Simulation summary

## trigonal Ba₆Ru₃O₁₄ [P3]
DFT (r2SCAN) results
electrons per atom (filled shells, Ba 5p): 5.8
band centre from the Fermi level (filled shells, Ba 5p): -12.29 eV
electrons per atom (filled shells, Ru 4d): 5.6
band centre from the Fermi level (filled shells, Ru 4d): -5.42 eV
electrons per atom (filled shells, O 2p): 4.9
band centre from the Fermi level (filled shells, O 2p): -3.84 eV

## tetragonal Ca₂ZnIn [P4/mmm]
DFT (r2SCAN) results
electrons per atom (filled shells, Zn 3d): 10
band centre from the Fermi level (filled shells, Zn 3d): -7.12 eV
electrons per atom (filled shells, In 5s): 1.6
band centre from the Fermi level (filled shells, In 5s): -5.17 eV
electrons per atom (filled shells, In 5p): 3.3
band centre from the Fermi level (filled shells, In 5p): -1.27 eV

## rhombohedral Y₃ZrO₆ [R-3]
DFT (r2SCAN) results
electrons per atom (filled shells, Y 4d): 1.2
band centre from the valence band top (filled shells, Y 4d): -6.48 eV
electrons per atom (filled shells, Zr 4d): 2.0
band centre from the valence band top (filled shells, Zr 4d): -5.91 eV
electrons per atom (filled shells, O 2p): 4.9
band centre from the valence band top (filled shells, O 2p): -6.10 eV

## triclinic dizinc pyrophosphate [P-1]
DFT (r2SCAN) results
electrons per atom (filled shells, Zn 3d): 10
band centre from the valence band top (filled shells, Zn 3d): -4.02 eV
electrons per atom (filled shells, P 3p): 1.1
band centre from the valence band top (filled shells, P 3p): -5.84 eV
electrons per atom (filled shells, O 2p): 5.1
band centre from the valence band top (filled shells, O 2p): -3.35 eV